MoZr3C4 [R-3m, #166] / PET-MAD-S 1.6 (machine-learned potential) / G_Hill 155.2 GPa / Hill Young's modulus EH 379.7 GPa / C11 432.7 GPa / C12 130.0 GPa / C13 134.4 GPa / C33 396.1 GPa
IrBaGeO6 [P312, #149] / PBEsol (remark: not the ground state; doubtful) / G_Hill 37.43 GPa / Hill Young's modulus EH 99.80 GPa / C11 204.1 GPa / C12 108.5 GPa / C13 57.00 GPa / C33 111.2 GPa
Sr2AuO2Br [R-3m] / PBEsol / G_Hill 17.77 GPa / Hill Young's modulus EH 47.90 GPa / C11 83.06 GPa / C12 45.12 GPa / C13 33.17 GPa
RuLaGe [P4/nmm, #129] / MACE-MPA-0 (machine-learned potential) / G_Hill 40.11 GPa / Hill Young's modulus EH 98.35 GPa / C11 157.4 GPa / C12 60.09 GPa / C13 27.99 GPa / C33 62.09 GPa
Pt2Ta2GeSi [Pmc2_1, #26] / MACE-MPA-0 (machine-learned potential) / G_Hill 68.91 GPa / Hill Young's modulus EH 189.1 GPa / Poisson's ratio (Hill) 0.372 / longitudinal acoustic velocity (polycrystalline average) 4.715 km/s / aggregate shear-wave velocity VS 2.128 km/s / ΘD (elastic) 286.5 K
Pd2Ir7 [P-31m, #162] / PET-OMat-S (machine-learned potential) / G_Hill 145.1 GPa / Hill Young's modulus EH 372.5 GPa / C11 502.4 GPa / C12 194.6 GPa / C13 165.1 GPa / C33 524.0 GPa
AlHg2LiSe4 [I-4, #82] / PET-OMat-S+D3(BJ) (machine-learned potential) / G_Hill 14.95 GPa / Hill Young's modulus EH 40.25 GPa / C11 56.16 GPa / C12 39.61 GPa / C13 36.53 GPa / C33 55.25 GPa
CoMn4Nb [F-43m, #216] / PET-OMat-S (machine-learned potential) / G_Hill 75.86 GPa / Hill Young's modulus EH 204.0 GPa / C11 317.8 GPa / C12 169.5 GPa / C44 77.04 GPa / Poisson's ratio (Hill) 0.345
GaIn4N5 [I4/m, #87] / GFN1-xTB (tight binding) / G_Hill 69.74 GPa / Hill Young's modulus EH 174.8 GPa / C11 244.3 GPa / C12 67.24 GPa / C13 43.97 GPa / C33 264.6 GPa
V2Ta5 [R-3m, #166] / PET-OMat-S (machine-learned potential) / G_Hill 31.28 GPa / Hill Young's modulus EH 88.71 GPa / C11 222.4 GPa / C12 156.8 GPa / C13 161.7 GPa / C33 213.1 GPa
AgCu3 [Pmmn, #59] / PET-OMat-S (machine-learned potential) / G_Hill 29.19 GPa / Hill Young's modulus EH 81.19 GPa / Poisson's ratio (Hill) 0.391 / longitudinal acoustic velocity (polycrystalline average) 4.182 km/s / aggregate shear-wave velocity VS 1.773 km/s / ΘD (elastic) 251.6 K
Zr8Sc [P6/mmm, #191] / MACE-MPA-0 (machine-learned potential) / G_Hill 41.60 GPa / Hill Young's modulus EH 108.2 GPa / C11 155.1 GPa / C12 67.40 GPa / C13 53.20 GPa / C33 156.3 GPa
BaKP [F-43m, #216] / PBEsol / G_Hill 12.41 GPa / Hill Young's modulus EH 32.23 GPa / C11 50.47 GPa / C12 14.83 GPa / C44 9.70 GPa
Hg2Cd2SeTe3 [Ima2, #46] / Stillinger-Weber (force field) / G_Hill 18.18 GPa / Hill Young's modulus EH 48.01 GPa / largest normal-mode wavenumber at the simulation cell's Brillouin-zone center 215.2 cm⁻¹ / energy difference ΔE with respect to the Amm2 ordered configuration 9.774 meV per atom / Poisson's ratio (Hill) 0.320 / longitudinal acoustic velocity (polycrystalline average) 3.139 km/s